DFT results

## AgRhY3 in #12
DFT (r2SCAN) results
electronic density of states at the Fermi level N(EF): 0.79 per eV per atom

## Au3Mo in #194, on the lattice of MoIr3
rMS-RPBEl results
average DOS within approximately ±0.2 eV of the Fermi level: 0.944 states/eV per atom

## Co5FeGa2 in #139
DFT-LDA results
magnetic moment per atom: 1.09 μB/atom

## ScTa2Mn9 in R-3m
DFT (r2SCAN) results
largest sphere-integrated spin magnetic moment: 3.36 μB

## Cr6Ge6Tb in #38
DFT (r2SCAN) results
crystallographic density Dx: 7.31 g/cm³
decomposition energy (negative if stable): -22 meV per atom
DOS(EF): 0.33 per eV per atom

## Nd3WO6(BO3) in P63, at 300 K
DFT (r2SCAN) results
size of cubic forces relative to harmonic forces in per cent for classical thermal motion: 14
four-phonon scattering as a percentage of all scattering of heat-carrying phonons: 7
percentage of lattice thermal conductivity from wave-like tunnelling: 15

## Ca3CeMn4O12 in #6
r2SCAN+U results
magnetic moment at the Ce site: 0.13 μB

## CuMgSe3 in #15
DFT (r2SCAN) results
crystallographic density Dx: 4.71 g/cm³
decomposition energy (negative if stable): 245 meV per atom
E_coh: 3.07 eV atom⁻¹
DOS(EF): 0.17 per eV per atom